## orthorhombic GeSi₁₅C₁₆ (Pmm2, #25)
r²SCAN+rVV10 results
volume of the unit cell: 332.8 Å³
number of formula units Z: 1
volume per atom: 10.40 Å³

## hexagonal Ba₂Zn₂Sb₂O (P6₃/mmc, #194)
r²SCAN+D3(BJ)-ATM results
volume of the conventional unit cell (14 atoms): 365.7 Å³

## LaRhGe3 (I4mm)
DFT-PBEsol results
volume of the conventional unit cell: 194.4 Å³
number of atoms in the cell: 10

## monoclinic Ge₃Si₇ (Cm, #8)
PET-MAD-S 1.6 (machine-learned potential) results
unit-cell volume: 417.5 Å³
number of formula units Z: 2
volume per atom: 20.88 Å³

## rock salt TiC (Fm3̄m, #225)
GFN1-xTB (tight binding) results
unit cell volume: 78.38 Å³
number of atoms in the cell: 8
volume per atom: 9.798 Å³

## orthorhombic TaVN₂ (Amm2, #38)
DFT-r2SCAN results
unit cell volume (Z = 4): 156.4 Å³
volume per atom: 9.778 Å³

## Rb2NaCuCl6 (Fm-3m)
DFT-HSE06 results
volume of the unit cell: 1060 Å³
number of atoms in the cell: 40

## tetragonal Co₄NiSn₁₀ (I4/mmm, #139)
SevenNet-l3i5 (machine-learned potential) results
volume of the unit cell (30 atoms): 615.4 Å³
volume per atom: 20.51 Å³

## orthorhombic SrSc₂SiO₆ (Pnma, #62)
DFT-r2SCAN results
unit-cell volume: 537.2 Å³
number of formula units Z: 4

## hexagonal ordered AlSe₀.₅S₀.₅ (P6̄m2, #187)
rev-vdW-DF2 results
cell volume (8 atoms): 188.5 Å³

## monoclinic C₇H₈CdN₄O₅S (P2₁, #4)
r²SCAN+rVV10 results
cell volume (52 atoms): 520.5 Å³

## NaRuP2O7 (C2)
DFT-r2SCAN results
conventional cell volume: 246.0 Å³
number of atoms in the cell: 22

## Hg2Zn2S3Se (P3m1)
DFT-PBE results
conventional cell volume (16 atoms): 389.0 Å³

## tetragonal Ta₅Pd (P4/mmm, #123)
r²SCAN+rVV10 results
unit-cell volume: 104.0 Å³
number of formula units Z: 1
volume per atom: 17.34 Å³

## rhombohedral MgHg₂Zn₂S₅ (R3m, #160)
DFT-PBEsol results
unit cell volume (hexagonal axes): 666.7 Å³
number of formula units Z: 3
volume per atom: 22.22 Å³

## rhombohedral V₃Al₂C₂N₃ (R3m, #160)
DFT-PBEsol results
volume of the unit cell (hexagonal axes, Z = 3): 257.7 Å³